Q: What does HSE06 + SOC give for WMoS4 (space group P-6m2, #187)?
A: The intrinsic Seebeck coefficient at 900 K with DOS scattering is 431 μV K⁻¹.